First-principles data

Ba2EuUO6 in P2_1/c, No. 14, 151Eu Mössbauer effect by r2SCAN -> Eu isomer shift relative to EuF3 -2.7 mm/s
EuCrGeO5 in Pbam, No. 55, 151Eu Mössbauer effect by r2SCAN -> Eu isomer shift relative to EuF3 -1.7 mm/s